Calculated properties

PbSi$_3$C$_3$Sn (space group #6) / mBEEF / unit cell volume (8 atoms): 126.1 Å³
strontium iridium rhodium nitride (Sr$_2$IrRhN$_2$) (space group #47) / vdW-DF / volume of the conventional unit cell: 116.2 Å³ / number of formula units Z: 1
olivine-type CaYbInS$_4$ / r2SCAN+rVV10 / cell volume V: 710.4 Å³ / number of atoms in the cell: 28
Ta-Ru-Cu compound Ta$_3$Ru$_4$Cu (space group #47) / MACE-MPA-0 (machine-learned potential) / unit-cell volume: 121.2 Å³ / number of formula units Z: 1
Cr-Ru compound CrRu$_3$ (space group #194) / HSE06 hybrid DFT / volume of the unit cell: 102.0 Å³ / number of atoms in the cell: 8
CuAg3I4 (space group P-43m) / GGA-PBEsol / unit cell volume (Z = 1): 252.3 Å³
zirconium sulfide (ZrS) (space group #129) / r2SCAN meta-GGA / volume of the conventional unit cell: 72.04 Å³ / number of formula units Z: 2
lanthanum technetium hydride (La$_2$TcH$_6$) (space group #225) / r2SCAN meta-GGA / cell volume: 427.3 Å³ / number of atoms in the cell: 36
CaAlCl5 (space group C2/c) / r2SCAN meta-GGA / cell volume (28 atoms): 699.5 Å³ / volume per atom: 24.98 Å³
Sn3WO6 (space group R3m) / r2SCAN meta-GGA / volume of the unit cell (hexagonal axes): 546.3 Å³ / number of formula units Z: 3
AuInSn (space group P3m1) / PET-OMAD-S (machine-learned potential) / unit cell volume: 69.89 Å³ / number of atoms in the cell: 3
mercury plutonium ruthenium oxide (HgPuRuO$_6$) (space group #15) / r2SCAN+U / cell volume V (Z = 4): 502.6 Å³